r²SCAN+U run on SrCr2F6 [C2/m, monoclinic] finished: highest phonon frequency ω_max = 558 cm⁻¹, highest zone-center longitudinal optical phonon frequency = 558 cm⁻¹, average phonon wavenumber = 240 cm⁻¹, first-moment Debye temperature = 461 K, width of the largest phonon bandgap = 19 cm⁻¹, zero-point energy (ZPE) = 44.6 meV per atom
r²SCAN with HSE06 band edges run on GaAlP2 [R3m], P vacancy, site 3a at 0 0 0.62 (remark: further charges may be stable) finished: ZPL for capture of a valence-band hole (initial charge state 0) = 1.21 eV, relaxation energy for hole capture in charge state 0 = 0.42 eV, mean phonon energy of the q → q + 1 hole-capture transition with q = 0 = 22 meV, lower bound on the electron–phonon coupling strength (Huang–Rhys S) for hole capture at defect charge 0 = 19.5, classical hole capture barrier (q = 0) = 0.37 eV, E_em (radiative h⁺ capture, initial charge 0) = 0.79 eV
r²SCAN run on Er7PtS5 [Cmcm] finished: compression modulus = 97 GPa
r²SCAN with HSE06 band edges run on akimotoite (magnesium metasilicate), O self-interstitial (remark: further charges may be stable) finished: ZPL for capture of a valence-band hole (initial charge state -2) = 4.54 eV, relaxation energy for hole capture in charge state -2 = 1.82 eV, mean phonon energy of the q → q + 1 hole-capture transition with q = -2 = 65 meV, lower bound on the electron–phonon coupling strength (Huang–Rhys S) for hole capture at defect charge -2 = 28.2, classical hole capture barrier (q = -2) = 1.02 eV, E_em (radiative h⁺ capture, initial charge -2) = 2.72 eV
r²SCAN+U+rVV10 shifted to the HSE06 gap run on ZnFeI4 [I-4, tetragonal] finished: refractive index perpendicular to the c axis at 589 nm = 2.15, refractive index for 589 nm light polarised parallel to the c-axis = 2.14
r²SCAN+U run on Ba2MnO3F [P4/nmm, tetragonal], 300 K finished: heat-carrier mean free path (median) = 12 nm, median group velocity of heat-carrying phonons = 2.3 km s⁻¹, median relaxation time of heat-carrying phonons = 5.1 ps
r²SCAN run on Sc4NiPt5 [C2/m, monoclinic] finished: elastic stiffness constant C46 = -0.1 GPa
r²SCAN and r²SCAN+rVV10 run on molybdenum(IV) selenide [P-6m2, hexagonal] (remark: signs depend on the cell's orientation) finished: electronic contribution to the electro-optic coefficient r22 = -0.08 pm/V